Computed values

GaSbTi₄ in P4/mcc | DFT (r2SCAN) | absolute value of eQV_zz/h at the gallium nucleus 27.5 MHz | highest NQR transition frequency for Ga 13.7 MHz | EFG tensor eigenvalue Vzz for Sb 25.9 ×10²¹ V/m² | asymmetry parameter of the electric field gradient at Sb 0.00 | absolute value of eQV_zz/h at the antimony nucleus 340 MHz | highest NQR transition frequency for Sb 102 MHz
CuGa₅Mg in P4/mmm | DFT (r2SCAN) | absolute value of eQV_zz/h at the copper nucleus 2.97 MHz | highest NQR transition frequency for Cu 1.49 MHz